[r²SCAN] VBO4 (I-4): self-trapped hole (STH) binding energy = 0.55 eV, ε_STH − ε_VBM = 1.59 eV